Computed values

[r²SCAN+rVV10] Ni₂Te₂BrCl [Pmm2, #25]: energy above the convex hull = 119 meV atom⁻¹, E_coh = 3.40 eV per atom, density of states at the Fermi energy = 0.34 per eV per atom, bare Sommerfeld coefficient = 4.74 mJ/(mol K²), volumetric mass density = 6.01 g/cc, energy of formation including the spin-orbit interaction = -0.457 eV per atom
[r2SCAN] La11Co4Ga9 [Cmmm]: energy above the convex hull = 92 meV atom⁻¹, E_coh = 4.09 eV per atom, density of states at the Fermi energy = 0.66 per eV per atom, bare Sommerfeld coefficient = 37.4 mJ/(mol K²), volumetric mass density = 6.88 g/cc
[r2SCAN] Mg₂Ga₅Al [Pbam, #55]: energy above the convex hull = 84 meV atom⁻¹, E_coh = 2.69 eV per atom, density of states at the Fermi energy = 0.33 per eV per atom, bare Sommerfeld coefficient = 6.16 mJ/(mol K²), volumetric mass density = 4.99 g/cc
[r²SCAN+rVV10] Zr₃Se₂ [I4/mmm, #139]: energy above the convex hull = 65 meV atom⁻¹, E_coh = 5.90 eV per atom, density of states at the Fermi energy = 0.33 per eV per atom, bare Sommerfeld coefficient = 3.90 mJ/(mol K²), volumetric mass density = 6.62 g/cc
[r2SCAN] Ta₂W [C2/m, #12]: energy above the convex hull = 18 meV atom⁻¹, E_coh = 8.02 eV per atom, density of states at the Fermi energy = 0.90 per eV per atom, bare Sommerfeld coefficient = 6.33 mJ/(mol K²), volumetric mass density = 17.53 g/cc, energy of formation including the spin-orbit interaction = -0.059 eV per atom
[r²SCAN+rVV10] Rb4La3PaTe8 [R-3m]: energy above the convex hull = 13 meV atom⁻¹, E_coh = 4.26 eV per atom, density of states at the Fermi energy = 0.34 per eV per atom, bare Sommerfeld coefficient = 13.0 mJ/(mol K²), volumetric mass density = 5.24 g/cc, energy of formation including the spin-orbit interaction = -1.574 eV per atom
[r2SCAN] La₄RuIr₂ [C2/m, #12]: energy above the convex hull = 19 meV atom⁻¹, E_coh = 5.76 eV per atom, density of states at the Fermi energy = 0.52 per eV per atom, bare Sommerfeld coefficient = 8.54 mJ/(mol K²), volumetric mass density = 9.68 g/cc, energy of formation including the spin-orbit interaction = -0.565 eV per atom
[r2SCAN] Y₂NiIrZn [Imm2, #44]: energy above the convex hull = 0.0 meV atom⁻¹, E_coh = 4.95 eV per atom, density of states at the Fermi energy = 0.55 per eV per atom, bare Sommerfeld coefficient = 6.50 mJ/(mol K²), volumetric mass density = 8.56 g/cc, energy of formation including the spin-orbit interaction = -0.647 eV per atom
[r2SCAN] Pd₆Au₅Ge [Immm, #71]: energy above the convex hull = 0.0 meV atom⁻¹, E_coh = 4.02 eV per atom, density of states at the Fermi energy = 0.25 per eV per atom, bare Sommerfeld coefficient = 7.2 mJ/(mol K²), volumetric mass density = 14.63 g/cc, energy of formation including the spin-orbit interaction = -0.220 eV per atom
[r2SCAN] BaCa₃Zn [P2₁/m, #11]: energy above the convex hull = 43 meV atom⁻¹, E_coh = 2.01 eV per atom, density of states at the Fermi energy = 0.92 per eV per atom, bare Sommerfeld coefficient = 10.80 mJ/(mol K²), volumetric mass density = 2.53 g/cc
[r²SCAN+rVV10] Sr₂Sn₂N [P2₁/m, #11]: energy above the convex hull = 89 meV atom⁻¹, E_coh = 3.78 eV per atom, density of states at the Fermi energy = 0.31 per eV per atom, bare Sommerfeld coefficient = 3.60 mJ/(mol K²), volumetric mass density = 5.20 g/cc, energy of formation including the spin-orbit interaction = -0.654 eV per atom
[r2SCAN] ZrTiInN [P3̄m1, #164]: energy above the convex hull = 27 meV atom⁻¹, E_coh = 5.58 eV per atom, density of states at the Fermi energy = 0.43 per eV per atom, bare Sommerfeld coefficient = 4.04 mJ/(mol K²), volumetric mass density = 6.97 g/cc
[r2SCAN] Y9Mg5Rh4 [P4/mmm]: energy above the convex hull = 0.0 meV atom⁻¹, E_coh = 4.23 eV per atom, density of states at the Fermi energy = 0.62 per eV per atom, bare Sommerfeld coefficient = 26.3 mJ/(mol K²), volumetric mass density = 4.98 g/cc
[r2SCAN] BaSr₂CaPt [P4/mmm, #123]: energy above the convex hull = 55 meV atom⁻¹, E_coh = 3.12 eV per atom, density of states at the Fermi energy = 0.67 per eV per atom, bare Sommerfeld coefficient = 7.85 mJ/(mol K²), volumetric mass density = 4.25 g/cc, energy of formation including the spin-orbit interaction = -0.413 eV per atom
[r2SCAN] Ti₂MnRh₂CuGa₂ [P4̄m2, #115]: energy above the convex hull = 43 meV atom⁻¹, E_coh = 4.72 eV per atom, density of states at the Fermi energy = 0.31 per eV per atom, bare Sommerfeld coefficient = 5.84 mJ/(mol K²), volumetric mass density = 8.63 g/cc
[r2SCAN] Rh₂SiSb [Pmn2₁, #31]: energy above the convex hull = 93 meV atom⁻¹, E_coh = 5.16 eV per atom, density of states at the Fermi energy = 0.21 per eV per atom, bare Sommerfeld coefficient = 1.96 mJ/(mol K²), volumetric mass density = 9.10 g/cc, energy of formation including the spin-orbit interaction = -0.627 eV per atom
[r2SCAN] MnNi₂Rh₃ [Cmmm, #65]: energy above the convex hull = 44 meV atom⁻¹, E_coh = 4.92 eV per atom, density of states at the Fermi energy = 1.07 per eV per atom, bare Sommerfeld coefficient = 15.12 mJ/(mol K²), volumetric mass density = 10.49 g/cc
[r2SCAN] Ba₃Pt₃Zn₂ [Cmcm, #63]: energy above the convex hull = 54 meV atom⁻¹, E_coh = 3.99 eV per atom, density of states at the Fermi energy = 0.45 per eV per atom, bare Sommerfeld coefficient = 8.48 mJ/(mol K²), volumetric mass density = 8.61 g/cc, energy of formation including the spin-orbit interaction = -0.681 eV per atom
[r2SCAN] Rh2Ir2Pt [P-3m1]: energy above the convex hull = 52 meV atom⁻¹, E_coh = 6.15 eV per atom, density of states at the Fermi energy = 1.50 per eV per atom, bare Sommerfeld coefficient = 17.60 mJ/(mol K²), volumetric mass density = 18.3 g/cc, energy of formation including the spin-orbit interaction = 0.008 eV per atom
[r²SCAN+rVV10] AuSbTe [P21/c]: energy above the convex hull = 39 meV atom⁻¹, E_coh = 3.12 eV per atom, density of states at the Fermi energy = 0.018 per eV per atom, bare Sommerfeld coefficient = 0.12 mJ/(mol K²), volumetric mass density = 8.45 g/cc, energy of formation including the spin-orbit interaction = -0.075 eV per atom
[r2SCAN] Hf₃ZrZn₂ [P4/mmm, #123]: energy above the convex hull = 59 meV atom⁻¹, E_coh = 4.77 eV per atom, density of states at the Fermi energy = 0.65 per eV per atom, bare Sommerfeld coefficient = 9.24 mJ/(mol K²), volumetric mass density = 10.75 g/cc, energy of formation including the spin-orbit interaction = -0.151 eV per atom
[r²SCAN+rVV10] PuTe₃ [Cmcm, #63]: energy above the convex hull = 0.0 meV atom⁻¹, E_coh = 3.77 eV per atom, density of states at the Fermi energy = 0.40 per eV per atom, bare Sommerfeld coefficient = 3.76 mJ/(mol K²), volumetric mass density = 8.54 g/cc, energy of formation including the spin-orbit interaction = -0.922 eV per atom
[r2SCAN] Sc₂Mn₂Ge₂C [I4/mmm, #139]: energy above the convex hull = 0.0 meV atom⁻¹, E_coh = 4.88 eV per atom, density of states at the Fermi energy = 0.44 per eV per atom, bare Sommerfeld coefficient = 7.28 mJ/(mol K²), volumetric mass density = 5.40 g/cc
[r²SCAN+rVV10] BaCaRh₂Ge₂ [P4mm, #99]: energy above the convex hull = 24 meV atom⁻¹, E_coh = 4.80 eV per atom, density of states at the Fermi energy = 0.52 per eV per atom, bare Sommerfeld coefficient = 7.38 mJ/(mol K²), volumetric mass density = 6.12 g/cc